Calculated properties

When the (10-11) surface plane of trigonal MgBe2N2 in No. 164 (6.8 Å slab) is calculated with PBEsol, the surface energy is 1.24 J/m².

We ran r²SCAN on hexagonal CaFe3Si2 in No. 194 and found that its unscreened plasma energy of free electrons is 4.46 eV, its least unscreened plasma energy over polarisations is 1.64 eV, its lowest plasmon is 16.57 eV, its plasmonic quality −ε1/ε2 at 633 nm is 0.37, its sunlight absorbed by an opaque piece is 45 % and its daylight through a 10 nm film is 38 %.

Measurements on unstrained BeO (bromellite (wurtzite type), P63mc) find a refractive index of 1.719 (at 589 nm). Measurements on unstrained BeO (wurtzite, P63mc) find an exciton binding energy of 175 meV. We ran HSE06+BSE on beta-BeO (uniaxial strain ε = +1% along [001]) and found that its binding energy of the lowest direct exciton is 0.735 eV and its refractive index at 589 nm with excitons is 1.755.

When AlB2-type VB2 in No. 191 is calculated with r²SCAN, the plasma energy is 6.2 eV, the root mean square Fermi speed is 0.53 ×10⁶ m/s, the coupling weighted logarithmic mean phonon energy is 44 meV, the coupling weighted root mean square phonon energy is 54 meV, the lambda times mean square phonon energy is 900 meV² and the phonon energy below which half of lambda lies is 36 meV.

We ran r2SCAN+U on cubic Cs2NaUCl6 in No. 225 and found that its field gradient Vzz (Cs) is 0.00 ×10²¹ V/m², its field gradient Vzz (Na) is 0.00 ×10²¹ V/m², its field gradient Vzz (U) is 0.00 ×10²¹ V/m², its field gradient Vzz (Cl) is 2.42 ×10²¹ V/m², its field gradient's asymmetry (Cl) is 0.00 and its quadrupole coupling size (Cl) is 4.79 MHz.

We ran r²SCAN on Ca4PdCu in C2/c and found that its reflectance (450 nm) is 47 %, its reflectance (550 nm) is 71 %, its reflectance (633 nm) is 73 % and its reflectance (650 nm) is 73 %.

When Ba-site K (KBa) in monoclinic Ba6Te3SeS2 in No. 12 (8j site at (0.25, 0.33, 0.73)) is calculated with r2SCAN+rVV10 with HSE06 band edges (remark: further charges may be stable), the zero phonon line (electron capture at charge 0) is 1.93 eV, the relaxation energy (electron capture at charge 0) is 0.32 eV, the mean phonon energy (electron capture at charge 0) is 15 meV, the lower bound on the Huang Rhys factor (electron capture at charge 0) is 21.4, the classical barrier to nonradiative capture (electron capture at charge 0) is 2.03 eV and the emission peak if radiative (electron capture at charge 0) is 1.61 eV.

Experiment gives Ba0.5Sr0.5Nb2O6 (alloy, P4bm) a refractive index of 2.3123 (single crystal, at 632.8 nm, in the basal plane). When monoclinic ordered Ba0.5Sr0.5Nb2O6 in No. 10 is calculated with HSE06+BSE, the binding energy of the lowest direct exciton is 0.568 eV, the energy of the lowest bright exciton is 4.037 eV and the refractive index at 589 nm with excitons is 2.285.

We ran r²SCAN on CsCeReN4 in P21/m and found that its energy above hull is 59 meV/atom, its cohesive energy is 5.27 eV/atom, its density is 5.86 g/cm³ and its formation energy with spin-orbit coupling is -0.784 eV/atom.

We ran r²SCAN on Cu2Cr3GeS8 in R-3m and found that its electrons per atom (filled shells, Ge 4p) is 2.1, its electrons per atom (filled shells, S 3p) is 4.7 and its band centre from the Fermi level (filled shells, S 3p) is -3.31 eV.

We ran DD-RSH-CAM on S-site F (FS) in rock-salt CaS in No. 225 and found that its transition level above valence band (+1/0) is 4.18 eV and its transition level below conduction band (+1/0) is 0.05 eV.

We ran r2SCAN+rVV10 on monoclinic Tl3CeNp2S6 in No. 12 and found that its cohesive energy is 4.86 eV/atom, its density is 7.16 g/cm³ and its formation energy with spin-orbit coupling is -1.485 eV/atom.